DFT results

At the r2SCAN meta-GGA level, LiMg2AlS4 in P3m1 shows a unit cell volume (8 atoms) of 150.2 Å³ and a volume per atom of 18.78 Å³.
At the DFT-LDA level, CaSiGe in R3m shows a conventional cell volume (hexagonal axes) of 198.2 Å³ and a number of atoms in the cell of 9.
At the r2SCAN meta-GGA level, B27 FeB shows a volume of the conventional unit cell of 65.04 Å³ and a number of formula units Z of 4.
At the r²SCAN+U+rVV10 level, CrCs2Br2Cl2 in Cmce shows a unit-cell volume (Z = 4) of 931.6 Å³.
At the HSE06 hybrid DFT level, Mo7W in Fm-3m shows a unit cell volume of 501.3 Å³ and a number of formula units Z of 4.
According to r2SCAN meta-GGA, CoNi3Ga4Ge4 in I-42m has a unit cell volume (Z = 2) of 344.4 Å³.
At the PET-OMat-S (machine-learned potential) level, Cd2InPN4 in Pmn21 shows a conventional cell volume (16 atoms) of 221.7 Å³ and a volume per atom of 13.86 Å³.
At the DFT-LDA level, ordered Ga0.2Al0.8P0.4As0.6 in Imm2 shows a volume of the conventional unit cell (20 atoms) of 426.4 Å³ and a volume per atom of 21.32 Å³.
According to r²SCAN+rVV10, CsTl2Fe3O6 in P21 has a unit-cell volume of 444.0 Å³, a number of atoms in the cell of 24 and a volume per atom of 18.50 Å³.
At the r2SCAN meta-GGA level, AuScGe in P63mc shows a volume of the unit cell of 112.0 Å³, a number of atoms in the cell of 6 and a volume per atom of 18.66 Å³.
According to r²SCAN+rVV10, K3Nd3PaS8 in R-3m has a unit-cell volume (hexagonal axes, 45 atoms) of 1312 Å³.
According to DFT (PBE), Ni3Co6CrV2 in R-3m has a conventional cell volume (hexagonal axes) of 393.5 Å³ and a number of atoms in the cell of 36.
According to PET-OMAD-S (machine-learned potential), Ga3Mo3Nb3TiSc2 in Cmm2 has a unit cell volume of 398.1 Å³ and a number of formula units Z of 2.
At the HSE06 hybrid DFT level, Sb2S3O10 in C2/c shows a unit cell volume of 978.0 Å³ and a number of formula units Z of 4.
At the DFT (PBEsol) level, PtNi3FeY in P-6m2 shows a cell volume V (Z = 1) of 85.99 Å³.
At the r2SCAN meta-GGA level, Mn2CaN2 in P-3m1 shows a unit cell volume (5 atoms) of 63.15 Å³.
According to MACE-MPA-0 (machine-learned potential), Tl2Ga2SeTe3 in Fmm2 has a volume of the unit cell (32 atoms) of 1013 Å³.
According to r²SCAN+rVV10, CsNi(SeH)Se in P21/m has a conventional cell volume of 261.6 Å³ and a number of formula units Z of 2.
At the LAK level, Pb3GeO in Pm-3m shows a cell volume V of 133.1 Å³, a number of formula units Z of 1 and a volume per atom of 26.61 Å³.
According to r2SCAN meta-GGA, MnNaTe2 in R-3m has a volume of the unit cell (hexagonal axes) of 325.4 Å³ and a number of atoms in the cell of 12.
At the HSE06 hybrid DFT level, SnCo2Zr2 in Cmmm (remark: doubtful: it relaxed to a cell whose proportions differ from the given one's by over 8%) shows a volume of the conventional unit cell (Z = 2) of 172.0 Å³ and a volume per atom of 17.20 Å³.
According to r2SCAN meta-GGA, ZrInN in P3m1 has a conventional cell volume (12 atoms) of 203.8 Å³.
At the PET-OMAD-S (machine-learned potential) level, Y3TiN4 in Pm shows a cell volume V of 122.8 Å³ and a number of atoms in the cell of 8.
According to r2SCAN meta-GGA, InMg3N in Pm-3m has a conventional cell volume of 82.60 Å³ and a number of atoms in the cell of 5.